Calculated properties

formula; functional; volume of the conventional unit cell (4 atoms) [Å³]
Cu; PBE; 48.01